Computed values

F19Fe10O (space group #38) was studied in r2SCAN+U shifted to the HSE06 gap, where its static index of refraction (electronic only) equals 1.62, its high-frequency dielectric constant equals 2.62, its refractive index n (λ = 589 nm) equals 1.68, its Δn(λ → ∞) equals 0.075, its birefringence Δn at 589 nm equals 0.185 and its photon energy at which the direct absorption coefficient reaches 1 μm⁻¹ equals 2.29 eV. Within r2SCAN+rVV10 shifted to the HSE06 gap, Tl2HfBr5Cl (space group I4mm) is found to have a static index of refraction (electronic only) of 2.10, a high-frequency dielectric constant of 4.40, a refractive index n (λ = 589 nm) of 2.18, a Δn(λ → ∞) of 0.003, a birefringence Δn at 589 nm of 0.003 and an Abbe value of 19. Within r2SCAN+rVV10 shifted to the HSE06 gap, Tl2Zr2SnSe6 (space group C2/m) is found to have a static index of refraction (electronic only) of 3.18, a high-frequency dielectric constant of 10.1, a refractive index n (λ = 589 nm) of 3.96, a Δn(λ → ∞) of 0.238, a birefringence Δn at 589 nm of 0.734 and a photon energy at which the direct absorption coefficient reaches 1 μm⁻¹ of 1.84 eV. Within r2SCAN+rVV10 shifted to the HSE06 gap, RbCuPuS3 (space group Cmcm) is found to have a static index of refraction (electronic only) of 2.63, a high-frequency dielectric constant of 6.89, a refractive index n (λ = 589 nm) of 3.19, a Δn(λ → ∞) of 0.680, a birefringence Δn at 589 nm of 1.301 and a photon energy at which the direct absorption coefficient reaches 1 μm⁻¹ of 1.71 eV. GeO4V (space group #109) was studied in r2SCAN+U shifted to the HSE06 gap, where its static index of refraction (electronic only) equals 2.32, its high-frequency dielectric constant equals 5.37, its refractive index n (λ = 589 nm) equals 2.43, its Δn(λ → ∞) equals 0.059, its birefringence Δn at 589 nm equals 0.056 and its Abbe value equals 14. Within r2SCAN shifted to the HSE06 gap, N3ScW (space group #161) is found to have a static index of refraction (electronic only) of 3.21, a high-frequency dielectric constant of 10.3, a refractive index n (λ = 589 nm) of 3.68, a Δn(λ → ∞) of 0.457, a birefringence Δn at 589 nm of 0.662 and a photon energy at which the direct absorption coefficient reaches 1 μm⁻¹ of 2.52 eV. Within r2SCAN+rVV10 shifted to the HSE06 gap, Cs2Rb3Br5 (space group C2/m) is found to have a static index of refraction (electronic only) of 1.61, a high-frequency dielectric constant of 2.58, a refractive index n (λ = 589 nm) of 1.63, a Δn(λ → ∞) of 0.010, a birefringence Δn at 589 nm of 0.010 and an Abbe value of 37. Within r2SCAN shifted to the HSE06 gap, Cs2F12Sc3Tl (space group #166) is found to have a static index of refraction (electronic only) of 1.53, a high-frequency dielectric constant of 2.33, a refractive index n (λ = 589 nm) of 1.54, a Δn(λ → ∞) of 0.048, a birefringence Δn at 589 nm of 0.051 and an Abbe value of 58. AtFYb (space group #129) was studied in r2SCAN+rVV10 shifted to the HSE06 gap, where its static index of refraction (electronic only) equals 2.06, its high-frequency dielectric constant equals 4.25, its refractive index n (λ = 589 nm) equals 2.14, its Δn(λ → ∞) equals 0.111, its birefringence Δn at 589 nm equals 0.128 and its photon energy at which the direct absorption coefficient reaches 1 μm⁻¹ equals 3.25 eV. Within r2SCAN shifted to the HSE06 gap, Pb2TiO(SeO3)2ClF (space group P21) is found to have a static index of refraction (electronic only) of 2.04, a high-frequency dielectric constant of 4.16, a refractive index n (λ = 589 nm) of 2.10, a Δn(λ → ∞) of 0.149, a birefringence Δn at 589 nm of 0.166 and an Abbe value of 25. ordered Sr0.25Ca0.75Br2 (space group #166) was studied in r2SCAN+rVV10 shifted to the HSE06 gap, where its static index of refraction (electronic only) equals 1.75, its high-frequency dielectric constant equals 3.08, its refractive index n (λ = 589 nm) equals 1.78, its Δn(λ → ∞) equals 0.029, its birefringence Δn at 589 nm equals 0.031 and its Abbe value equals 36. Within r2SCAN+U shifted to the HSE06 gap, CoGaWO6 (space group P42nm) is found to have a static index of refraction (electronic only) of 2.39, a high-frequency dielectric constant of 5.72, a refractive index n (λ = 589 nm) of 2.51, a Δn(λ → ∞) of 0.140, a birefringence Δn at 589 nm of 0.150 and an Abbe value of 15. Within r2SCAN+U shifted to the HSE06 gap, F6HgMn (space group #148) is found to have a static index of refraction (electronic only) of 1.74, a high-frequency dielectric constant of 3.03, a refractive index n (λ = 589 nm) of 1.78, a Δn(λ → ∞) of 0.019, a birefringence Δn at 589 nm of 0.022 and an Abbe value of 26. Within r2SCAN shifted to the HSE06 gap+SOC, CsO3Pa (space group #221) is found to have a static index of refraction (electronic only) of 2.01, a high-frequency dielectric constant of 4.04, a refractive index n (λ = 589 nm) of 2.05, an Abbe value of 35, a photon energy at which the direct absorption coefficient reaches 1 μm⁻¹ of 4.97 eV and a theoretical onset energy in excess of the band gap Eg of 0.86 eV. Gd3O8Re (space group #14) was studied in r2SCAN shifted to the HSE06 gap, where its static index of refraction (electronic only) equals 2.36, its high-frequency dielectric constant equals 5.57, its refractive index n (λ = 589 nm) equals 2.50, its Δn(λ → ∞) equals 0.045, its birefringence Δn at 589 nm equals 0.057 and its Abbe value equals 12. Tl3TbY2Te6 (space group C2/m) was studied in r2SCAN+rVV10 shifted to the HSE06 gap, where its static index of refraction (electronic only) equals 2.99, its high-frequency dielectric constant equals 8.95, its refractive index n (λ = 589 nm) equals 3.48, its Δn(λ → ∞) equals 0.076, its birefringence Δn at 589 nm equals 0.084 and its photon energy at which the direct absorption coefficient reaches 1 μm⁻¹ equals 2.36 eV. C10H16O10Zn (space group #2) was studied in r2SCAN+rVV10 shifted to the HSE06 gap, where its static index of refraction (electronic only) equals 1.68, its high-frequency dielectric constant equals 2.82, its refractive index n (λ = 589 nm) equals 1.71, its Δn(λ → ∞) equals 0.281, its birefringence Δn at 589 nm equals 0.308 and its Abbe value equals 30. Within r2SCAN shifted to the HSE06 gap, Ba3Sn2 (space group #96) is found to have a static index of refraction (electronic only) of 4.27, a high-frequency dielectric constant of 18.3, a refractive index n (λ = 589 nm) of 3.42, a Δn(λ → ∞) of 0.073, a birefringence Δn at 589 nm of 0.438 and a photon energy at which the direct absorption coefficient reaches 1 μm⁻¹ of 0.92 eV. GeNiTi half-Heusler was studied in r2SCAN shifted to the HSE06 gap, where its static index of refraction (electronic only) equals 4.37, its high-frequency dielectric constant equals 19.1, its refractive index n (λ = 589 nm) equals 5.66, its photon energy at which the direct absorption coefficient reaches 1 μm⁻¹ equals 1.85 eV, its theoretical onset energy in excess of the band gap Eg equals 1.00 eV and its photon energy at which the direct absorption coefficient reaches 10 μm⁻¹ equals 1.86 eV. BiLiOS (space group #29) was studied in r2SCAN+rVV10 shifted to the HSE06 gap, where its static index of refraction (electronic only) equals 3.36, its high-frequency dielectric constant equals 11.3, its refractive index n (λ = 589 nm) equals 4.61, its Δn(λ → ∞) equals 1.467, its birefringence Δn at 589 nm equals 3.033 and its photon energy at which the direct absorption coefficient reaches 1 μm⁻¹ equals 1.41 eV. Within r2SCAN shifted to the HSE06 gap+SOC, Cs4CaSn3Cl12 (space group Im-3m) is found to have a static index of refraction (electronic only) of 2.00, a high-frequency dielectric constant of 3.99, a refractive index n (λ = 589 nm) of 2.25, a photon energy at which the direct absorption coefficient reaches 1 μm⁻¹ of 2.19 eV, a theoretical onset energy in excess of the band gap Eg of 0.11 eV and a photon energy at which the direct absorption coefficient reaches 10 μm⁻¹ of 2.78 eV. FeLi4O12Po2Sb (space group #1) was studied in r2SCAN shifted to the HSE06 gap, where its static index of refraction (electronic only) equals 2.49, its high-frequency dielectric constant equals 6.21, its refractive index n (λ = 589 nm) equals 3.36, its Δn(λ → ∞) equals 0.135, its birefringence Δn at 589 nm equals 0.527 and its photon energy at which the direct absorption coefficient reaches 1 μm⁻¹ equals 1.92 eV. RbKSrCl4 (space group I4mm) was studied in r2SCAN+rVV10 shifted to the HSE06 gap, where its static index of refraction (electronic only) equals 1.54, its high-frequency dielectric constant equals 2.38, its refractive index n (λ = 589 nm) equals 1.56, its Δn(λ → ∞) equals 0.007, its birefringence Δn at 589 nm equals 0.007 and its Abbe value equals 46. BiCo2InNb2 (space group #122) was studied in r2SCAN shifted to the HSE06 gap, where its static index of refraction (electronic only) equals 4.79, its high-frequency dielectric constant equals 23.0, its refractive index n (λ = 589 nm) equals 7.97, its Δn(λ → ∞) equals 0.019, its birefringence Δn at 589 nm equals 0.193 and its photon energy at which the direct absorption coefficient reaches 1 μm⁻¹ equals 1.35 eV.